- WNiB2(210) surface (Pnma), treated as non-magnetic: DFT (r2SCAN) surface energy σ 2.5 J/m2
- Y5Ge3 (P63/mcm): PET-OMAD, quasi-harmonic to first order, on a structure that the potential relaxed and DFT didn't orientationally averaged coefficient of linear thermal expansion α at 300 K from a machine-learned interatomic potential 10.3 ppm/K, mean α_L (ML potential, 300–1000 K) 10.6 ppm/K, MLIP-predicted coefficient of thermal expansion α_a at 300 K 10.0 ppm/K, MLIP-predicted axial thermal expansion coefficient α_b at 300 K 10.0 ppm/K
- Bi4HgSe7 (C2/m): r2SCAN+rVV10 formation energy -0.4 eV/atom
- Zr5Pb3O (P6_3/mcm): DFT (r2SCAN) phonon-limited resistivity at 300 K along the most conductive direction (r2SCAN) 48.26 uOhm cm, ratio of the largest to the smallest principal resistivity calculated with r2SCAN 4.76, phonon-limited resistivity at 77 K from the Ziman formula (r2SCAN) 16.99 uOhm cm, r2SCAN relative temperature coefficient of the electron-phonon resistivity, d(ln ρ)/dT, at 300 K 0.361 % per K, electron transport lifetime τ_tr at 300 K (Drude model, r2SCAN) 5.9 fs, r2SCAN plasma frequency 2.85 eV